Computed values

Formula & Symmetry & Case & Functional & Electron effective mass [electron masses] \\
\hline
C$_4$H$_6$N$_4$O & #14 & - & r2SCAN+rVV10 & 13.00 \\
Ba(O$_2$)$_5$ & #123 & - & r2SCAN+rVV10 & 6.20 \\
AuS$_2$Br$_2$ & #2 & - & r2SCAN+rVV10 & 1.00 \\
Li8NpO6 & R-3 & - & r²SCAN & 38.00 \\
Pr$_2$Ti$_3$O$_8$Cl$_2$ & #60 & - & r²SCAN & 15.00 \\
BaSrCa2Te4 & P2/m & - & r2SCAN+rVV10 & 0.40 \\
Ge$_3$S$_5$Se & #146 & - & r2SCAN+SOC & 0.36 \\
Al$_5$GaN$_5$As & #1 & +2.4% biaxial strain in the (001) plane & r2SCAN+D3(BJ)-ATM & 0.25 \\